- BaZr2F11 in Ibam: DFT (r2SCAN) unit cell volume 1004 Å³, number of atoms in the cell 56, volume per atom 17.92 Å³
- Ba2SrCaTi4O12 in I4/mmm, no. 139: PET-OMAD-S (machine-learned potential) unit cell volume 482.0 Å³, number of formula units Z 2